compound  space group  method  ΔE(VB1–VB2) [eV]
CsHBr$_2$  I4/mcm, #140  r2SCAN+rVV10  0.00